DFT results

With r2SCAN shifted to the HSE06 gap, we obtain for Ta4Pt5Sn5 intermetallic (#82) a calculated onset above band gap of 0.47 eV, an onset of direct absorption at 10 per μm of 2.04 eV, a direct absorption at 589 nm of 16 per μm and an efficiency of an ideal solar cell 0.5 μm thick by direct absorption of 17.1 %.
Calculations on Ba4PoSe3 (Pmmm) with r2SCAN+rVV10 shifted to the HSE06 gap yield a calculated onset above band gap of 0.22 eV, an onset of direct absorption at 10 per μm of 3.00 eV, a direct absorption at 589 nm of 0.00 per μm and an efficiency of an ideal solar cell 0.5 μm thick by direct absorption of 11.4 %.
Calculations on MgMn5Ti(PO4)6 (#1) with r2SCAN+U shifted to the HSE06 gap yield a calculated onset above band gap of 0.55 eV, an onset of direct absorption at 10 per μm of 2.62 eV, a direct absorption at 589 nm of 0.00 per μm and an efficiency of an ideal solar cell 0.5 μm thick by direct absorption of 6.3 %.
Calculations on Bi2CmO4At (P4/mmm) with r2SCAN shifted to the HSE06 gap yield a calculated onset above band gap of 1.16 eV, an onset of direct absorption at 10 per μm of 3.55 eV, a direct absorption at 589 nm of 0.0079 per μm and an efficiency of an ideal solar cell 0.5 μm thick by direct absorption of 6.5 %.
With r2SCAN+rVV10 shifted to the HSE06 gap, we obtain for the aluminum rhodium bromide Al2RhBr8 (#12) a calculated onset above band gap of 0.44 eV, an onset of direct absorption at 10 per μm of 4.11 eV, a direct absorption at 589 nm of 0.00 per μm and an efficiency of an ideal solar cell 0.5 μm thick by direct absorption of 4.1 %.
Calculations on the lead indium bromide Pb3In2Br8 (#12) with r2SCAN shifted to the HSE06 gap + SOC yield a calculated onset above band gap of 0.02 eV, an onset of direct absorption at 10 per μm of 2.98 eV, a direct absorption at 589 nm of 0.00 per μm and an efficiency of an ideal solar cell 0.5 μm thick by direct absorption of 12.6 %.
Calculations on the copper zirconium sulfide Cu4Zr7S16 (#160) with r2SCAN shifted to the HSE06 gap yield a calculated onset above band gap of 0.09 eV, an onset of direct absorption at 10 per μm of 1.97 eV, a direct absorption at 589 nm of 11 per μm and an efficiency of an ideal solar cell 0.5 μm thick by direct absorption of 29.7 %.
With r2SCAN+rVV10 shifted to the HSE06 gap, we obtain for Cs8As2Te (#71) a calculated onset above band gap of 0.52 eV, an onset of direct absorption at 10 per μm of 1.98 eV, a direct absorption at 589 nm of 13 per μm and an efficiency of an ideal solar cell 0.5 μm thick by direct absorption of 19.4 %.
With r2SCAN shifted to the HSE06 gap, we obtain for Pb4Sn2Sb2O13 (#44) a calculated onset above band gap of 0.67 eV, an onset of direct absorption at 10 per μm of 3.94 eV, a direct absorption at 589 nm of 0.00 per μm and an efficiency of an ideal solar cell 0.5 μm thick by direct absorption of 3.5 %.
With r2SCAN+rVV10 shifted to the HSE06 gap, we obtain for the yttrium zinc indium telluride YZnInTe3 (#11) a calculated onset above band gap of 0.35 eV, an onset of direct absorption at 10 per μm of 2.57 eV, a direct absorption at 589 nm of 4.0 per μm and an efficiency of an ideal solar cell 0.5 μm thick by direct absorption of 22.8 %.
Calculations on LiVSeS (#186) with r2SCAN shifted to the HSE06 gap yield a calculated onset above band gap of 0.18 eV, an onset of direct absorption at 10 per μm of 1.58 eV and an efficiency of an ideal solar cell 0.5 μm thick by direct absorption of 26.8 %.
With r2SCAN+rVV10 shifted to the HSE06 gap, we obtain for the sodium barium uranium sulfide Na2BaU2S7 (#139) a calculated onset above band gap of 0.06 eV, an onset of direct absorption at 10 per μm of 2.13 eV, a direct absorption at 589 nm of 7.9 per μm and an efficiency of an ideal solar cell 0.5 μm thick by direct absorption of 22.0 %.
With r2SCAN+rVV10 shifted to the HSE06 gap, we obtain for C16H10BrNO4 (P-1) a calculated onset above band gap of 0.01 eV, an onset of direct absorption at 10 per μm of 2.74 eV, a direct absorption at 589 nm of 0.00 per μm and an efficiency of an ideal solar cell 0.5 μm thick by direct absorption of 6.9 %.
With r2SCAN+rVV10 shifted to the HSE06 gap, we obtain for Cs5RuO4F2 (#38) a calculated onset above band gap of 0.97 eV, an onset of direct absorption at 10 per μm of 3.16 eV, a direct absorption at 589 nm of 0.00 per μm and an efficiency of an ideal solar cell 0.5 μm thick by direct absorption of 5.9 %.
With r2SCAN+rVV10 shifted to the HSE06 gap, we obtain for NaSeO2 (#13) a calculated onset above band gap of 0.00 eV, an onset of direct absorption at 10 per μm of 2.75 eV, a direct absorption at 589 nm of 0.00 per μm and an efficiency of an ideal solar cell 0.5 μm thick by direct absorption of 9.0 %.
With r2SCAN+rVV10 shifted to the HSE06 gap, we obtain for Ca4SbAsI2 (#10) a calculated onset above band gap of 0.47 eV, an onset of direct absorption at 10 per μm of 2.64 eV, a direct absorption at 589 nm of 0.86 per μm and an efficiency of an ideal solar cell 0.5 μm thick by direct absorption of 19.1 %.
Calculations on Rh2TeSCl2 (Cm) with r2SCAN+rVV10 shifted to the HSE06 gap yield a calculated onset above band gap of 0.25 eV, an onset of direct absorption at 10 per μm of 2.44 eV, a direct absorption at 589 nm of 1.6 per μm and an efficiency of an ideal solar cell 0.5 μm thick by direct absorption of 20.7 %.
Calculations on the silver copper sulfide AgCuS (#70) with r2SCAN shifted to the HSE06 gap yield a calculated onset above band gap of 0.94 eV, an onset of direct absorption at 10 per μm of 2.64 eV, a direct absorption at 589 nm of 1.6 per μm and an efficiency of an ideal solar cell 0.5 μm thick by direct absorption of 9.6 %.
Calculations on CrSiSe3 (R-3) with r2SCAN+rVV10 shifted to the HSE06 gap yield a calculated onset above band gap of 0.31 eV, an onset of direct absorption at 10 per μm of 2.51 eV, a direct absorption at 589 nm of 0.00 per μm and an efficiency of an ideal solar cell 0.5 μm thick by direct absorption of 12.6 %.
Calculations on the lanthanum molybdenum oxide LaMoO4 (#15) with r2SCAN+U shifted to the HSE06 gap yield a calculated onset above band gap of 0.72 eV, an onset of direct absorption at 10 per μm of 3.97 eV, a direct absorption at 589 nm of 0.32 per μm and an efficiency of an ideal solar cell 0.5 μm thick by direct absorption of 10.2 %.
With r2SCAN+rVV10 shifted to the HSE06 gap, we obtain for Cs5AgPoO2 (#123) a calculated onset above band gap of 0.71 eV, an onset of direct absorption at 10 per μm of 3.26 eV, a direct absorption at 589 nm of 0.00 per μm and an efficiency of an ideal solar cell 0.5 μm thick by direct absorption of 5.4 %.
Calculations on the thallium yttrium neptunium sulfide Tl3Y3NpS8 (#166) with r2SCAN+rVV10 shifted to the HSE06 gap yield a calculated onset above band gap of 0.59 eV, an onset of direct absorption at 10 per μm of 3.46 eV, a direct absorption at 589 nm of 0.0073 per μm and an efficiency of an ideal solar cell 0.5 μm thick by direct absorption of 7.5 %.
With r2SCAN+rVV10 shifted to the HSE06 gap, we obtain for ScSiSe3 (#148) a calculated onset above band gap of 0.13 eV, an onset of direct absorption at 10 per μm of 2.95 eV, a direct absorption at 589 nm of 0.00 per μm and an efficiency of an ideal solar cell 0.5 μm thick by direct absorption of 17.9 %.
Calculations on the cesium potassium gold phosphide CsK2Au3P2 (#166) with r2SCAN+rVV10 shifted to the HSE06 gap yield a calculated onset above band gap of 0.04 eV, an onset of direct absorption at 10 per μm of 2.17 eV, a direct absorption at 589 nm of 7.4 per μm and an efficiency of an ideal solar cell 0.5 μm thick by direct absorption of 28.1 %.
With r2SCAN+rVV10 shifted to the HSE06 gap, we obtain for RbPdPSe4 (#140) a calculated onset above band gap of 0.69 eV, an onset of direct absorption at 10 per μm of 3.05 eV, a direct absorption at 589 nm of 0.00 per μm and an efficiency of an ideal solar cell 0.5 μm thick by direct absorption of 6.0 %.
With r2SCAN+U+rVV10 shifted to the HSE06 gap, we obtain for MoN2F4 (P-1) a calculated onset above band gap of 0.03 eV, a direct absorption at 589 nm of 0.00 per μm and an efficiency of an ideal solar cell 0.5 μm thick by direct absorption of 3.0 %.
Calculations on the barium niobium oxide BaNb8O14 (#55) with r2SCAN shifted to the HSE06 gap yield a calculated onset above band gap of 0.04 eV, an onset of direct absorption at 10 per μm of 1.67 eV, a direct absorption at 589 nm of 29 per μm and an efficiency of an ideal solar cell 0.5 μm thick by direct absorption of 26.6 %.
With r2SCAN shifted to the HSE06 gap, we obtain for the manganese silicide Mn4Si7 (#116) a calculated onset above band gap of 0.44 eV, an onset of direct absorption at 10 per μm of 1.46 eV, a direct absorption at 589 nm of 62 per μm and an efficiency of an ideal solar cell 0.5 μm thick by direct absorption of 20.0 %.
With r2SCAN shifted to the HSE06 gap, we obtain for Ag5PSe4Cl2 (Amm2) a calculated onset above band gap of 0.44 eV, an onset of direct absorption at 10 per μm of 2.84 eV, a direct absorption at 589 nm of 0.011 per μm and an efficiency of an ideal solar cell 0.5 μm thick by direct absorption of 13.2 %.
Calculations on the thallium iron sulfide Tl3Fe2S4 (#62) with r2SCAN shifted to the HSE06 gap yield a calculated onset above band gap of 0.26 eV, an onset of direct absorption at 10 per μm of 2.47 eV, a direct absorption at 589 nm of 0.00 per μm and an efficiency of an ideal solar cell 0.5 μm thick by direct absorption of 15.7 %.
With r2SCAN+rVV10 shifted to the HSE06 gap, we obtain for ordered W0.25Mo0.75Te0.5Se1.5 (#156) a calculated onset above band gap of 0.60 eV, an onset of direct absorption at 10 per μm of 1.76 eV, a direct absorption at 589 nm of 21 per μm and an efficiency of an ideal solar cell 0.5 μm thick by direct absorption of 16.6 %.
With r2SCAN+rVV10 shifted to the HSE06 gap, we obtain for UOIBr2 (#12) a calculated onset above band gap of 0.08 eV, an onset of direct absorption at 10 per μm of 2.27 eV, a direct absorption at 589 nm of 1.9 per μm and an efficiency of an ideal solar cell 0.5 μm thick by direct absorption of 26.3 %.